DFT results

DFT (r2SCAN) predicts that Gd3YO6 [#148] has a single-axis rms displacement u_rms (Gd, 0 K) of 0.030 Å, a single-axis rms displacement u_rms (Y, 0 K) of 0.034 Å and a single-axis rms displacement u_rms (O, 0 K) of 0.056 Å.
DFT (r2SCAN) predicts that Fe2VSi [#225] has a single-axis rms displacement u_rms (Fe, 0 K) of 0.038 Å, a single-axis rms displacement u_rms (V, 0 K) of 0.037 Å and a single-axis rms displacement u_rms (Si, 0 K) of 0.045 Å.
DFT (r2SCAN) predicts that Cs2LiNd(BO3)2 [#57] has a single-axis rms displacement u_rms (Cs, 0 K) of 0.046 Å, a single-axis rms displacement u_rms (Li, 0 K) of 0.080 Å, a single-axis rms displacement u_rms (Nd, 0 K) of 0.034 Å, a single-axis rms displacement u_rms (B, 0 K) of 0.055 Å and a single-axis rms displacement u_rms (O, 0 K) of 0.065 Å.
DFT (r2SCAN) predicts that Dy2Ti2O7 [#227] has a single-axis rms displacement u_rms (Dy, 0 K) of 0.039 Å, a single-axis rms displacement u_rms (Ti, 0 K) of 0.046 Å and a single-axis rms displacement u_rms (O, 0 K) of 0.055 Å.